First-principles data

## Ta on BeTe(001)
r²SCAN with HSE06 band edges results
remark: this method failed a lab check: a barrier's change between two contacts on one III–V crystal; this method failed a lab check: a barrier's change between two nitrides or other such compounds on Si or Ge
n-type Schottky barrier height: 2.22 eV
p-type Schottky barrier height: 0.19 eV

## Fm-3m LaH2(110) on I4mm BaSrTi2O6(100) [perovskite (110)]
r²SCAN+rVV10 with HSE06 band edges results
remark: this method failed a lab check: a barrier's change between two metals on one substrate
n-type Schottky barrier height: 0.03 eV
p-type Schottky barrier height: 3.27 eV